Computed values

* chalcopyrite BeGeN2(110) surface: r²SCAN VBM depth below vacuum 6.19 eV
* VHP2O7 (space group No. 4): r²SCAN+U effective density of states in the valence band at 300 K 2.5e+20 cm^-3, separation of the two highest valence bands in the VBM spin channel 0.00 eV, magnitude of the VBM offset between spin channels 1.79 eV
* Na2Te(111) (Fm-3m) grown on LaAlO3(0001) (R-3c): r²SCAN+rVV10 ideal work of separation (W_sep) 0.68 J/m2, shortest interatomic distance across the interface 2.20 Å, interfacial dipole energy 0.37 eV
* RuVTe3 (space group No. 11): r²SCAN+rVV10 average volume per atom 25.3 Å^3/atom
* V2MoTe6 (space group No. 12): r²SCAN+rVV10 single-crystal elastic constant C44 28.4 GPa, single-crystal elastic constant C55 22.3 GPa, single-crystal elastic constant C66 21.2 GPa, single-crystal elastic constant C15 8.2 GPa, single-crystal elastic constant C25 2.4 GPa, single-crystal elastic constant C35 15.0 GPa
* YMg2Co (space group No. 63): r²SCAN + SOC Y orbital magnetic moment (spin quantization axis along a) -0.001 μB, Co orbital magnetic moment (spin quantization axis along a) 0.068 μB, Co orbital moment for magnetization along the c axis 0.067 μB
* L12 titanium trialuminide (space group No. 221), niobium atom occupying an aluminum lattice site, 1 of 24 replaced: vdW-DF2 (remark: doubtful: it includes the strain energy of another functional's geometry) substitution energy E_sub 0.00 eV
* rock-salt cerium phosphide: r²SCAN+rVV10 L* (CIELAB colour) 68, color coordinate a* 0.00, CIELAB b* 1, CIE 1976 a,b chroma 1
* nickel diselenide (space group No. 12), +2.4% equibiaxial strain in (001): PBEsol theoretical bandgap 0.00 eV
* Heusler Rh2HfAl: r²SCAN Rh magnetic moment 0.14 μB
* HfCo2B2 (space group No. 139): r²SCAN ρ × λ (worst axis) 12.7 ×10⁻¹⁶ Ω m²
* C2H2ClN3 (space group No. 29): HSE06 theoretical bandgap 6.00 eV
* lutetium aluminum garnet (LuAG): r²SCAN shifted to the HSE06 gap refractive index extrapolated to infinite wavelength 1.81, electronic contribution to the dielectric constant 3.26, refractive index at a wavelength of 589 nm 1.82, Abbe value 69, direct absorption edge (α = 1 μm⁻¹) 7.18 eV, theoretical optical absorption onset relative to E_g 0.54 eV; vs measured: refractive index = 1.842 (garnet, single crystal, at 633 nm)
* Ag3Cu3P2S8 (space group No. 1), native silver interstitial, defect formation energy minimized over growth conditions: r²SCAN with HSE06 band edges (remark: further charges may be stable) defect formation energy at the valence band maximum (q = +1) 0.31 eV, defect formation energy at the valence band maximum (q = 0) 2.25 eV, defect formation energy at the valence band maximum (q = -1) 4.08 eV
* NaSmTe2 (space group No. 166): r²SCAN+rVV10 (remark: without LO-TO splitting) highest phonon wavenumber at q = 0 (without LO–TO splitting) 162 cm⁻¹
* lithium calcium silicate (space group No. 121), hole-type charge carriers: HSE06 + SOC Seebeck coefficient at 900 K and a carrier concentration of 1e+18 cm⁻³ 848 μV/K, Seebeck coefficient at 900 K and a carrier concentration of 1e+19 cm⁻³ 649 μV/K, Seebeck coefficient at 900 K and a carrier concentration of 1e+20 cm⁻³ 452 μV/K, Seebeck coefficient at 900 K and a carrier concentration of 1e+21 cm⁻³ 264 μV/K
* MoReS4 (space group P-6m2), at 0.5 GPa: HLE17 average DOS within approximately ±0.2 eV of the Fermi level 0.424 states/eV per atom, near-E_F spin polarization 70.55 %, largest local spin magnetic moment μ_spin 0.811 μB
* La4SbTe2Se (space group No. 10), 300 K: r²SCAN+rVV10 (remark: metallic, and in good metals electrons carry most of the heat; the lattice part leaves out scattering by electrons, so may be too high) a-axis lattice thermal conductivity 15 W/m-K, κ_L,b 16 W/m-K, κ_L,c 15 W/m-K
* RbNa2TiF6 (space group No. 58): r²SCAN+U number of 4p electrons per rubidium atom in filled states 6.0, rubidium 4p band centre (filled states only, valence band top at zero) -11.35 eV, number of 3d electrons per titanium atom in filled states 2.0, titanium 3d band centre (filled states only, valence band top at zero) -3.68 eV, number of 2p electrons per fluorine atom in filled states 5.7, fluorine 2p band centre (filled states only, valence band top at zero) -5.62 eV
* SrB5O7F3 (space group No. 36), 300 K: r²SCAN volumetric specific heat at constant volume 2.09 MJ/(m³ K)
* CdSiSb2 (space group I-42d): r²SCAN+rVV10 density ρ 5.33 g/cc, energy above the convex hull of competing phases 79 meV per atom, atomization energy per atom 2.90 eV/atom
* Au3AgZn4 (space group No. 166), +1.12% [0001]/[11-20] shear strain: PET-OMat-S (machine-learned potential) minimum optical phonon frequency ω_min at the Γ point (imaginary modes negative) 30.89 cm⁻¹
* ordered Ag2Te0.5S0.5 (space group No. 15): HSE06 theoretical SOC-corrected band gap 0.06 eV
* BaSr2Bi2 (space group No. 164): r²SCAN + SOC (remark: The undoped crystal's own electrons and holes change the coefficient by 10 μV/K or more up to 10¹⁸ per cm³ at 900 K, and the second set's often at heavier doping and lower temperature too. Those values hang on the gap, and on giving electrons and holes the same relaxation time. r2SCAN usually makes a gap too narrow. HSE06 gives these bands a gap of 1.01 eV) intrinsic Seebeck coefficient along the a axis at 600 K -565 μV/K, intrinsic Seebeck coefficient along the a axis at 900 K -389 μV/K, Seebeck coefficient S_c of the undoped material at 600 K 83 μV/K, Seebeck coefficient S_c of the undoped material at 900 K -185 μV/K
* SrH2BrF8 (space group P-1): r²SCAN shifted to the HSE06 gap RI at 589 nm (vibration direction 42° from b) 1.70, RI at 589 nm (vibration direction 27° from a) 1.78, principal index of refraction at λ = 589 nm with vibration direction 23° from c 1.92
* ordered Cs1.5K1.5Bi (space group No. 156): r²SCAN E_form -0.51 eV/atom
* RhTe in contact with 3C-SiC(110): r²SCAN with HSE06 band edges (remark: this method failed its lab check) Schottky barrier height for electrons 0.86 eV, Schottky barrier height for holes 1.36 eV
* RbPmMgBr6 (space group No. 163): HSE06 (remark: 4f levels left out) theoretical minimum direct band gap 5.39 eV
* Li3Ce2USe6 (space group No. 12): r²SCAN theoretical bandgap 0.36 eV
* BaGaBO4 (space group No. 62), keeping the PbGaBO4 lattice: r²SCAN CBM effective mass 0.57 m0
* Ti10CuSn7 (space group No. 162): r²SCAN Ti–Cu nearest-neighbor distance 2.63 Å, Ti–Sn nearest-neighbor distance 2.70 Å, d_NN(Ti–Ti) 2.80 Å
* Sr7H12Cl2 (space group No. 174): HSE06 electronic contribution to the dielectric constant 3.60, index of refraction 1.90, birefringence δ 0.019, below-gap reflectance 0.096, optical polarizability 37.4 Å³ per formula unit